DFT results

| compound | symmetry | case | method | remark | result |
|---|---|---|---|---|---|
| SnV3O8 | P1 | - | HSE | - | computed band gap 2.24 eV |
| Ti2CoB2 | Cmmm | - | r²SCAN | - | states at the Fermi level per eV per atom of its element (Ti 3d) 0.66; states at the Fermi level per eV per atom of its element (Co 3d) 0.38; states at the Fermi level per eV per atom of its element (B 2p) 0.092 |
| CoIn2SnO6 | R3, rhombohedral | - | r2SCAN+U and HSE06 | signs depend on the cell's orientation | piezoelectric strain coefficient (d11) -0.2 pC/N; piezoelectric strain coefficient (d14) 2.3 pC/N; piezoelectric strain coefficient (d15) 0.1 pC/N; piezoelectric strain coefficient (d22) 0.7 pC/N; piezoelectric strain coefficient (d31) 0.3 pC/N; piezoelectric strain coefficient (d33) -4.5 pC/N |
| CdI2-type hafnium disulfide | - | hole-type charge carriers | r2SCAN + SOC | The undoped crystal's own electrons and holes change the coefficient by 10 μV/K or more up to 10¹⁸ per cm³ at 900 K, and the second set's often at heavier doping and lower temperature too. Those values hang on the gap, and on giving electrons and holes the same relaxation time. r2SCAN usually makes a gap too narrow. HSE06 gives these bands a gap of 1.84 eV | Seebeck coefficient at 900 K (doping 1e+18 per cm³) 686 μV/K; Seebeck coefficient at 900 K (doping 1e+19 per cm³) 504 μV/K; Seebeck coefficient at 900 K (doping 1e+20 per cm³) 308 μV/K; Seebeck coefficient at 900 K (doping 1e+21 per cm³) 136 μV/K |
| BiCu3Co4O12 | Im-3, cubic | - | r2SCAN+U+rVV10 | without scattering by spins | lattice thermal conductivity along a at 300 K by the Boltzmann equation in r2SCAN+U 8.49 W/(m K); lattice thermal conductivity along b at 300 K by the Boltzmann equation in r2SCAN+U 8.49 W/(m K); lattice thermal conductivity along c at 300 K by the Boltzmann equation in r2SCAN+U 8.49 W/(m K); mean lattice thermal conductivity with one isotope of each element at 300 K by the Boltzmann equation in r2SCAN+U 8.54 W/(m K); lattice thermal conductivity in its best direction at 300 K by the Boltzmann equation in r2SCAN+U 8.49 W/(m K) |
| a-O0.6667Ti0.3333 | - | C-on-O substitution, site average | HSE | this method failed its lab check; a learned potential made the glass; only 2 of 6 sites gave a value | effective correlation energy U (charge 0) 0.70 eV; effective correlation energy U (charge -1) -1.14 eV |
| KMgP3O9 | P-6c2 | N on O's site, site 6k at 0.43 0.28 0.25 | r2SCAN with HSE06 band edges | further charges may be stable | emission width at 300 K (electron capture at charge 0) 0.82 eV |
| CsVCl6 | R-3 | - | BEEF-vdW | - | formation energy -1.42 eV/atom |
| CsRbNbCl6 | P-31c, trigonal | - | r2SCAN+rVV10 | - | nearest neighbours (Nb–Cl) 2.43 Å; nearest neighbours (Rb–Cl) 3.31 Å; nearest neighbours (Cs–Cl) 3.39 Å |
| NiCuZnGa | F-43m, cubic | - | r²SCAN | - | states at the Fermi level per eV per atom of its element (Ni 3d) 0.49; states at the Fermi level per eV per atom of its element (Cu 3d) 0.085; states at the Fermi level per eV per atom of its element (Zn 3d) 0.011; states at the Fermi level per eV per atom of its element (Ga 4s) 0.061; states at the Fermi level per eV per atom of its element (Ga 4p) 0.37 |
| Fm-3m Au(110) on Pnma MoO3(100) | - | - | r2SCAN+rVV10 | - | shortest distance across 2.27 Å; interface dipole -1.59 eV |
| Os3Al | Fm-3m, cubic | - | HSE | - | density of states within about 0.2 eV of the Fermi level 0.679 states/eV per atom; mean Fermi velocity 2.936 10⁵ m/s |